First-principles data

HSE06 predicts that Al_Hf–Y_Hf in HZO (space group Pc) (modeled as an ordered alloy) (remark: shallow levels aren't counted) has a lowest stable charge state of -2 e.

r2SCAN predicts that Au1 Ti1 Zn4 (space group P6/mmm) has an interband contribution to ε2 at 0.5 eV of 73, an interband contribution to ε2 at 0.75 eV of 37, an interband contribution to ε2 at 1 eV of 29, an interband contribution to ε2 at 1.25 eV of 28, an interband contribution to ε2 at 1.5 eV of 23 and an interband contribution to ε2 at 2 eV of 13.